Crystal & Symmetry & System & Functional & γ [mJ/(mol K²)] \\
\hline
tetragonal Y₂Co₄Si₃P & No. 99 & - & PBEsol+DMFT & 21.86 \\
trigonal VTi₃S₄Te₄ & No. 156 & same cell size and shape as VSn₃S₄Te₄ & PBEsol+DMFT & 23.30 \\
Fe2CoSn3 & Cmmm & - & PBEsol+DMFT & 84.90 \\
tetragonal LaNi₂Ga₂ & No. 139 & - & PBEsol+DMFT & 13.205 \\
cubic ScCoPdIn & No. 216 & - & PBEsol+DMFT & 19.720 \\
cubic Co₁₃Sn₃ & No. 221 & - & PBEsol+DMFT & 345.0 \\
Sc4HfTaCo6 & I4/mmm & - & PBEsol+DMFT & 48.84 \\
NbSi3C4 & R3m & - & PBEsol+DMFT & 9.176 \\
BaNiAuP & P4/nmm & (100) surface, 5.8 Å film & PBEsol+DMFT & 6.740 \\
tetragonal CoAg₃Zn₄(110) surface & No. 123 & 8.0-Å-thick slab & PBEsol+DMFT & 34.256 \\
cubic Ni₂GeS₄ & No. 227 & - & PBEsol+DMFT & 26.138 \\
hexagonal FeGe(10-11) surface & No. 191 & 4.8-Å-thick slab & PBEsol+DMFT & 31.88 \\
tetragonal VNi & No. 123 & +0.5% [001] uniaxial strain & PBEsol+DMFT & 6.114 \\
cubic VMn₃ & No. 221 & - & PBEsol+DMFT & 25.560 \\
FeCo8 & I4/mmm & -2% uniaxial strain along [100] & PBEsol+DMFT & 99.36 \\
orthorhombic Mo₂IrCo₅ & No. 38 & +0.75% shear, axes [010] and [100] & PBEsol+DMFT & 36.296 \\